compound, symmetry, method, result
monoclinic AgRb2HCl6, "P2_1/c, #14", r²SCAN+rVV10, nearest-neighbour H–Cl distance 1.58 Å; nearest-neighbour Ag–Cl distance 2.30 Å; nearest-neighbour Rb–Cl distance 3.31 Å
hexagonal zirconium bismuth phosphide (Zr5Bi3P), "P6_3/mcm, #193", r2SCAN meta-GGA, nearest-neighbour Zr–P distance 2.61 Å; nearest-neighbour Zr–Bi distance 3.02 Å
orthorhombic La-Cu-Al compound La11Cu4Al9, "Cmmm, #65", r2SCAN meta-GGA, nearest-neighbour Cu–Al distance 2.84 Å; nearest-neighbour La–Cu distance 2.97 Å; nearest-neighbour La–Al distance 3.27 Å
trigonal sodium scandium plutonium bromide (NaScPuBr6), "P-31c, #163", r²SCAN+U, nearest-neighbour Sc–Br distance 2.70 Å; nearest-neighbour Pu–Br distance 2.97 Å; nearest-neighbour Na–Br distance 3.01 Å
Y2ZrCu4Si4, Immm, r2SCAN meta-GGA, nearest-neighbour Cu–Si distance 2.38 Å; nearest-neighbour Zr–Si distance 2.83 Å; nearest-neighbour Y–Cu distance 2.90 Å
TlCa2TaO6, R3, r2SCAN meta-GGA, nearest-neighbour Ta–O distance 1.94 Å; nearest-neighbour Tl–O distance 2.18 Å; nearest-neighbour Ca–O distance 2.29 Å
cubic Gd-Ni-Au compound GdNi4Au, "F-43m, #216", r2SCAN meta-GGA, d_NN(Ni–Ni) 2.44 Å; nearest-neighbour Gd–Ni distance 2.88 Å; nearest-neighbour Ni–Au distance 2.88 Å
orthorhombic La-Fe-Zn compound La6Fe2Zn, "Immm, #71", r2SCAN meta-GGA, d_NN(Fe–Fe) 2.27 Å; nearest-neighbour La–Fe distance 2.95 Å; nearest-neighbour La–Zn distance 3.18 Å
orthorhombic Sr2ICl3, "Amm2, #38", r²SCAN+rVV10, nearest-neighbour Sr–Cl distance 2.87 Å; nearest-neighbour Sr–I distance 3.25 Å
SrEu2UO6, P21/c, r2SCAN meta-GGA, nearest-neighbour U–O distance 2.11 Å; nearest-neighbour Eu–O distance 2.37 Å; nearest-neighbour Sr–O distance 2.42 Å
triclinic RbBr6Cl, "P1, #1", r²SCAN+rVV10, d_NN(Br–Br) 2.40 Å; nearest-neighbour Br–Cl distance 2.47 Å; nearest-neighbour Rb–Cl distance 3.23 Å
rhombohedral sodium bismuth indium sulfide (Na4BiIn3S8), "R-3m, #166", r2SCAN meta-GGA, nearest-neighbour In–S distance 2.66 Å; nearest-neighbour Bi–S distance 2.78 Å; nearest-neighbour Na–S distance 2.82 Å
Y2Co3Si, R-3m, r2SCAN meta-GGA, nearest-neighbour Co–Si distance 2.52 Å; d_NN(Y–Y) 2.96 Å
Ba4CaTa3O12, Im-3m, r2SCAN meta-GGA, nearest-neighbour Ta–O distance 1.93 Å; nearest-neighbour Ca–O distance 2.23 Å; nearest-neighbour Ba–O distance 2.94 Å
SrIrCu, Imma, r2SCAN meta-GGA, d_NN(Ir–Ir) 2.68 Å; nearest-neighbour Ir–Cu distance 2.70 Å; nearest-neighbour Sr–Ir distance 3.13 Å
tetragonal Ba-Mg-Pd-Bi compound Ba2MgPd4Bi3, "P-4m2, #115", r²SCAN+rVV10, nearest-neighbour Mg–Pd distance 2.74 Å; nearest-neighbour Pd–Bi distance 2.74 Å; nearest-neighbour Ba–Pd distance 3.56 Å
C12H8N2O6U, Cc, r²SCAN+rVV10, nearest-neighbour H–C distance 1.08 Å; nearest-neighbour C–O distance 1.22 Å; nearest-neighbour N–C distance 1.34 Å; nearest-neighbour U–O distance 1.77 Å
tetragonal Hf-Mo-Co compound Hf2MoCo, "P4/mmm, #123", r2SCAN meta-GGA, nearest-neighbour Hf–Co distance 2.79 Å; nearest-neighbour Hf–Mo distance 2.83 Å
orthorhombic ZnSr2SbP, "Cmc2_1, #36", r²SCAN+rVV10, nearest-neighbour Zn–P distance 2.33 Å; nearest-neighbour Zn–Sb distance 2.62 Å; nearest-neighbour Sr–P distance 3.11 Å
orthorhombic yttrium zinc sulfide (Y3ZnS), "Pnma, #62", r²SCAN+rVV10, nearest-neighbour Y–S distance 2.70 Å; nearest-neighbour Y–Zn distance 3.01 Å
rhombohedral La-Rh-Pt compound La3Rh7Pt2, "R-3m, #166", r2SCAN meta-GGA, nearest-neighbour Rh–Pt distance 2.67 Å; d_NN(Rh–Rh) 2.67 Å; nearest-neighbour La–Rh distance 3.07 Å; nearest-neighbour La–Pt distance 3.09 Å
rhombohedral sodium bismuth indium telluride (Na4Bi3InTe8), "R-3m, #166", r²SCAN+rVV10, nearest-neighbour In–Te distance 3.03 Å; nearest-neighbour Bi–Te distance 3.13 Å; nearest-neighbour Na–Te distance 3.20 Å
monoclinic SbSeI, "P2_1/m, #11", r²SCAN+rVV10, nearest-neighbour Sb–Se distance 2.67 Å; nearest-neighbour Sb–I distance 3.16 Å
VCrNi6, Amm2, r2SCAN meta-GGA, nearest-neighbour V–Ni distance 2.42 Å; nearest-neighbour Cr–Ni distance 2.47 Å; d_NN(Ni–Ni) 2.48 Å